HSEsol gives Mg4Te3S [Pmm2] a unit cell volume (8 atoms) of 239.7 Å³ and a volume per atom of 29.96 Å³.
GGA-PBEsol predicts that NaIO2Cl2 [Cmcm] has a unit cell volume (Z = 4) of 514.9 Å³.
r²SCAN predicts that RbHfF5 [P4/mmm] has a unit cell volume of 139.0 Å³ and a number of formula units Z of 1.
GGA-PBEsol gives ZrTaTiSi6 [P2] a unit cell volume (Z = 1) of 132.9 Å³ and a volume per atom of 14.77 Å³.
r2SCAN+rVV10 predicts that InGaSb4 [C2/m] has a unit cell volume of 2972 Å³ and a number of atoms in the cell of 96.
r²SCAN gives KNbS2 [P63/mmc] a unit cell volume of 161.4 Å³ and a number of formula units Z of 2.
PET-OMat-S (machine-learned potential) predicts that Na2SnMoN4 [I-4] has a unit cell volume (Z = 2) of 253.6 Å³.
LDA predicts that NaLi2Au [Fm-3m] has a unit cell volume of 263.7 Å³ and a number of formula units Z of 4.
SevenNet-l3i5 (machine-learned potential) predicts that Nb2C [P-3m1] has a unit cell volume of 42.93 Å³ and a number of atoms in the cell of 3.
r²SCAN predicts that K3Ba70(BO3)24P23 [P-3m1] has a unit cell volume (Z = 1) of 4347 Å³.
GGA-PBEsol gives MnAu [Pm-3m] (remark: not the ground state) a unit cell volume (2 atoms) of 31.40 Å³.
GGA-PBEsol gives SnSi3C2Ge2 [Cm] a unit cell volume of 255.1 Å³ and a number of atoms in the cell of 16.
r²SCAN predicts that MnFeGa2 [Pmmm] has a unit cell volume of 53.84 Å³ and a number of formula units Z of 1.
LDA predicts that chalcopyrite AgInS2 has a unit cell volume (16 atoms) of 367.9 Å³.
r²SCAN predicts that Fe3Pt12Cu [P4/mmm] (remark: not the ground state) has a unit cell volume of 233.8 Å³ and a number of formula units Z of 1.
PBE+D3(BJ) predicts that SnSiO4 [Pmmm] has a unit cell volume (12 atoms) of 123.9 Å³.
PET-OMAD-S (machine-learned potential) gives Ag3Te2 [P-421m] a unit cell volume of 252.1 Å³ and a number of formula units Z of 2.
MACE-MPA-0 (machine-learned potential) predicts that LiTiRhSn [F-43m] has a unit cell volume of 247.5 Å³ and a number of atoms in the cell of 16.
r²SCAN gives perovskite-type Mn4C (remark: doubtful) a unit cell volume of 61.18 Å³, a number of atoms in the cell of 5 and a volume per atom of 12.24 Å³.
r²SCAN gives MgZr4N6 [C2/c] a unit cell volume (44 atoms) of 565.8 Å³.
HSE06 gives K8SrCaW4ReO20(AsO4) [R3] a unit cell volume (hexagonal axes, 120 atoms) of 2070 Å³.
SG4 predicts that Ru3Co2RhAl6 [Cmmm] has a unit cell volume of 302.5 Å³, a number of atoms in the cell of 24 and a volume per atom of 12.60 Å³.
TPSS gives Li6NI3 [P-3m1] a unit cell volume of 199.9 Å³ and a number of formula units Z of 1.
r2SCAN+U+rVV10 gives W2MoO7 [Cmmm] a unit cell volume (Z = 2) of 253.6 Å³.
HSE06 predicts that Ti2NbCo6Ni3 [R3m] has a unit cell volume (hexagonal axes) of 406.2 Å³ and a number of atoms in the cell of 36.
r²SCAN gives K2S5 [C2/m] a unit cell volume (14 atoms) of 349.1 Å³ and a volume per atom of 24.94 Å³.
OFR2 gives Nb2VRh [P4/mmm] a unit cell volume (4 atoms) of 61.98 Å³.
r2SCAN+rVV10 gives CaI2 [P-3m1] a unit cell volume (Z = 1) of 120.5 Å³ and a volume per atom of 40.18 Å³.
AM05 gives C [Fd-3m] a unit cell volume of 45.24 Å³, a number of atoms in the cell of 8 and a volume per atom of 5.655 Å³.
revPBE predicts that Co [Fm-3m] has a unit cell volume of 44.39 Å³ and a number of atoms in the cell of 4.
optB88-vdW gives InSeI [P3m1] a unit cell volume of 95.46 Å³, a number of formula units Z of 1 and a volume per atom of 31.82 Å³.
PET-OMat-S+D3(BJ) (machine-learned potential) gives Cu2InScO4 [R-3m] a unit cell volume (hexagonal axes) of 319.5 Å³ and a number of atoms in the cell of 24.